Simulation summary

NaBeAsO$_4$ (No. 82) | DFT-r2SCAN | unit cell volume: 168.6 Å³ | number of atoms in the cell: 14